SnPo in F-43m, cubic by PBEsol -> cell volume V (8 atoms) 372.0 Å³, volume per atom 46.50 Å³
Sb2S7 in P-1, triclinic by rev-vdW-DF2 -> cell volume V (18 atoms) 464.6 Å³